Computed values

CaLaCu (No. 63)
functional: WC
cell volume (Z = 4): 342.5 Å³
volume per atom: 28.54 Å³

SrLaCuTe3 (No. 11)
functional: r2SCAN+D3(BJ)-ATM
unit cell volume: 394.7 Å³
number of formula units Z: 2
volume per atom: 32.89 Å³

PuAl2 (No. 65)
functional: DFT-r2SCAN
cell volume V: 116.0 Å³
number of formula units Z: 2

In2GaAlAs4 (No. 115)
functional: DFT-PBEsol
cell volume: 202.9 Å³
number of formula units Z: 1

FeBeB (Pnma)
functional: DFT-r2SCAN
unit cell volume (12 atoms): 90.48 Å³
volume per atom: 7.540 Å³

NaBiRu2O6 (No. 146)
functional: DFT-PBE
conventional cell volume (hexagonal axes, 30 atoms): 360.5 Å³

ScCd2 (No. 191)
functional: DFT-r2SCAN
unit cell volume (3 atoms): 64.72 Å³
volume per atom: 21.57 Å³

Ba2AcAu3Si3 (No. 187)
functional: DFT-r2SCAN
conventional cell volume: 239.3 Å³
number of formula units Z: 1

SrGaAs (No. 62)
functional: r2SCAN+rVV10
unit cell volume (Z = 4): 307.3 Å³

vacancy-ordered double perovskite Rb2PdBr6 (Fm-3m)
functional: r2SCAN+rVV10
cell volume (36 atoms): 1095 Å³
volume per atom: 30.43 Å³

In3GaN4 (No. 8)
functional: DFT-PBE
volume of the unit cell: 238.9 Å³
number of formula units Z: 2
volume per atom: 14.93 Å³

TmCuTe2 (No. 156)
functional: r2SCAN+rVV10
unit cell volume: 108.2 Å³
number of atoms in the cell: 4

Mg2Rh3Sn (No. 65)
functional: DFT-r2SCAN
cell volume (12 atoms): 183.7 Å³

NaLiScMnSe4 (No. 10)
functional: DFT-HSE06
unit cell volume: 171.3 Å³
number of formula units Z: 1
volume per atom: 21.42 Å³

C3Se8 (No. 2)
functional: r2SCAN+D3(BJ)
unit cell volume (Z = 2): 521.6 Å³

In3GaP3Sb (Pm)
functional: PET-MAD-S 1.6 (machine-learned potential)
volume of the conventional unit cell: 211.6 Å³
number of formula units Z: 1